With r2SCAN+U, we obtain for triclinic Cs2CuPu3O12 (P-1) a computed least direct gap of 0.99 eV and a computed band gap with spin-orbit coupling of 0.73 eV.